[the study of adsorption in HSE06+D4 (starting from r2SCAN's structures)] CsTa12Ge3C6Se6(0001) (P-62m): HSE06-D4 E_ad of O = 2.53 eV
[the study of adsorption in HSE06+D4 (starting from r2SCAN's structures)] YAu4(121) (I4/m): HSE06-D4 E_ad of O = 0.64 eV